{"compound": "Cr2O3", "space_group": "R-3c", "system": "based on the r²SCAN + U crystal structure", "method": "GLLB-SC", "calculated electronic band gap [eV]": 2.67, "expt.": "band gap = 3.5 eV (eskolaite)"}
{"compound": "Zr5AlSn2", "space_group": "I4/mcm", "method": "r²SCAN", "Zr 4d orbital occupancy per atom": 3.1, "Zr 4d-band center vs. EF (occupied states) [eV]": -1.40, "Al 3p orbital occupancy per atom": 2.4, "Al 3p-band center vs. EF (occupied states) [eV]": -2.09, "Sn 5s orbital occupancy per atom": 1.3, "Sn 5s-band center vs. EF (occupied states) [eV]": -7.78}